VTi5C6 in C2/m, +0.75% biaxial strain in the (100) plane / PBEsol+DMFT / electronic specific heat coefficient: 8.06 mJ/(mol K²)
NbIr2Al in No. 225 / PBEsol+DMFT / electronic specific heat coefficient: 15.216 mJ/(mol K²)
(110) PdNiIn2 surface in No. 225, film thickness 4.5 Å / PBEsol+DMFT / electronic specific heat coefficient: 8.732 mJ/(mol K²)
RuCo2Cu4Au2 in No. 71 / PBEsol+DMFT / electronic specific heat coefficient: 151.56 mJ/(mol K²)